## NaCaY<sub>2</sub>F<sub>9</sub> [P-3]
r2SCAN0 results
unit cell volume (26 atoms): 321.4 Å³
volume per atom: 12.36 Å³

## La<sub>4</sub>Zn<sub>2</sub>O [Fd-3m]
r2SCAN+rVV10 results
unit cell volume (Z = 16): 2772 Å³
volume per atom: 24.75 Å³

## Ir<sub>4</sub>Rh<sub>3</sub> [I4/mmm]
r²SCAN results
unit cell volume: 197.1 Å³
number of formula units Z: 2

## Heusler ZrCo<sub>2</sub>Al
r²SCAN results
unit cell volume (16 atoms): 220.5 Å³
volume per atom: 13.78 Å³

## In3B4P4As3 [R3m]
GGA-PBEsol results
unit cell volume (hexagonal axes): 718.3 Å³
number of atoms in the cell: 42

## In<sub>5</sub>GaPAs<sub>5</sub> [Cm]
GGA-PBEsol results
unit cell volume (Z = 2): 642.5 Å³

## HgZn<sub>2</sub>Se<sub>2</sub>Br<sub>2</sub> [P-4m2]
r2SCAN+rVV10 results
unit cell volume: 187.8 Å³
number of atoms in the cell: 7

## Sr<sub>2</sub>MnRh<sub>4</sub>Sb<sub>3</sub> [P-4m2]
r²SCAN results
unit cell volume: 212.2 Å³
number of formula units Z: 1

## LiNbPt<sub>2</sub> [P4/mmm]
MACE-MPA-0 (machine-learned potential) results
unit cell volume (Z = 1): 59.39 Å³

## Si<sub>2</sub>GeSn [P3m1]
GGA-PBEsol results
unit cell volume: 96.00 Å³
number of formula units Z: 1
volume per atom: 24.00 Å³

## tungstenite (WS<sub>2</sub>) [P6<sub>3</sub>/mmc]
rev-vdW-DF2 results
unit cell volume (6 atoms): 107.9 Å³
volume per atom: 17.98 Å³

## Li<sub>8</sub>SiO<sub>6</sub> [P6<sub>3</sub>cm]
MACE-MPA-0+D3(BJ) (machine-learned potential) results
unit cell volume (30 atoms): 267.9 Å³

## Ba<sub>2</sub>ZnWO<sub>6</sub> [Fm-3m]
GGA-PBEsol results
unit cell volume (40 atoms): 529.4 Å³

## hcp Ta [P63/mmc]
GGA-PBE results
unit cell volume (2 atoms): 37.40 Å³
volume per atom: 18.70 Å³

## CsNa<sub>3</sub>Cl<sub>4</sub> [Pm-3m]
DFT-LDA results
unit cell volume: 220.0 Å³
number of formula units Z: 1
volume per atom: 27.50 Å³

## L10 AuCu [P4/mmm]
EAM (force field) results
unit cell volume (Z = 1): 28.85 Å³

## Ga<sub>7</sub>PAs<sub>5</sub>Sb [R3m]
GGA-PBEsol results
unit cell volume (hexagonal axes): 970.1 Å³
number of atoms in the cell: 42

## Ni<sub>2</sub>GeSi [P2<sub>1</sub>/m]
GGA-PBEsol results
unit cell volume: 100.1 Å³
number of formula units Z: 2

## Ti<sub>6</sub>GaSb [Pm-3]
r²SCAN results
unit cell volume (8 atoms): 136.3 Å³

## rubidium indium bismuth iodide Rb₂InBiI₆ [Fm-3m]
DFT-LDA results
unit cell volume (40 atoms): 1792 Å³

## ZnSb2 [Pa-3]
GGA-PBE results
unit cell volume (Z = 4): 305.7 Å³

## AuPd<sub>2</sub> [Fm-3m]
rev-vdW-DF2 results
unit cell volume (Z = 4): 229.1 Å³

## Al<sub>2</sub>B<sub>3</sub>N<sub>4</sub>P [Imm2]
GGA-PBE results
unit cell volume: 178.0 Å³
number of atoms in the cell: 20

## TaRhCu<sub>4</sub> [F-43m]
r²SCAN results
unit cell volume (Z = 4): 301.7 Å³

## Be<sub>2</sub>Zn<sub>2</sub>TeSe<sub>3</sub> [C2]
HSE results
unit cell volume: 338.9 Å³
number of formula units Z: 2

## FrTlY<sub>2</sub>Te<sub>4</sub> [P2/m]
r2SCAN+rVV10 results
unit cell volume: 301.0 Å³
number of formula units Z: 1

## AlHf2NbO8 [I-4]
PET-OMat-S (machine-learned potential) results
unit cell volume: 258.4 Å³
number of atoms in the cell: 24

## AcPd<sub>2</sub>Ga<sub>3</sub> [P6/mmm]
r²SCAN results
unit cell volume: 115.1 Å³
number of atoms in the cell: 6

## Ge4SnS2Se3 [R-3m]
GGA-PBEsol results
unit cell volume (hexagonal axes): 640.9 Å³
number of formula units Z: 3

## CrZrSbO<sub>6</sub> [P-31c]
r2SCAN+U results
unit cell volume (Z = 2): 205.0 Å³
volume per atom: 11.39 Å³

## TlLuO<sub>2</sub> [R-3m]
r²SCAN results
unit cell volume (hexagonal axes): 193.4 Å³
number of formula units Z: 3

## C15 CaPt<sub>2</sub> [Fd-3m]
revPBE results
unit cell volume (Z = 8): 467.8 Å³